DFT results

[r2SCAN] ScPt5As (No. 123): bulk modulus = 207 GPa
[PET-OMAD-S+D3(BJ) (machine-learned potential)] Na4HgSb2 (No. 166): bulk modulus = 19 GPa
[r2SCAN] Y2RuIrZn (No. 44): bulk modulus = 118 GPa
[r2SCAN+rVV10] BaLaS2F (P4/nmm): bulk modulus = 56 GPa
[r2SCAN] Ni5AlSe8 (No. 216): bulk modulus = 82 GPa
[r2SCAN+rVV10] BaLaAgTe3 (No. 63): bulk modulus = 37 GPa
[r2SCAN+rVV10] SrMgSn2Se4 (P2/m): bulk modulus = 54 GPa
[r2SCAN+rVV10] BaAs (No. 187): bulk modulus = 36 GPa
[r2SCAN+U] CoAlW2O8 (No. 2): bulk modulus = 192 GPa
[r2SCAN] Gd3RuO7 (Cmc21): bulk modulus = 133 GPa
[r2SCAN] BaGdSb (No. 139): bulk modulus = 37 GPa
[PBEsol] MgLuCu2 (No. 38): bulk modulus = 75 GPa